Calculated properties

Task: estimate the PET-MAD-S 1.6+D3(BJ) (machine-learned potential) result for PbHg$_2$ZnTe$_2$S$_2$ (#25) (remark: doubtful: the cell and its end members may not have kept one structure).
Answer: PbHg$_2$ZnTe$_4$–PbHg$_2$ZnS$_4$ mixing energy (Pmm2 endmembers as reference) 71.74 meV per atom

Q: What does r2SCAN+rVV10 give for LiAsBr$_4$ (#15)?
A: The E above hull is 36 meV per atom, the energy of cohesion is 2.63 eV/atom and the volumetric mass density is 4.12 g/cm^3.

Task: estimate the r²SCAN result for Ti$_2$Nb$_2$C$_3$ (#12).
Answer: shear elastic modulus 135 GPa, elastic modulus 336 GPa, Poisson coefficient 0.25, volumetric mass density 6.25 g/cm^3, bulk modulus 218 GPa and universal elastic anisotropy index 0.17

Q: What does r²SCAN give for LaAu2Ge3 (I4/mmm)?
A: The real part of the dielectric function at 633 nm is 4.9 and the imaginary permittivity ε″ at 633 nm is 21.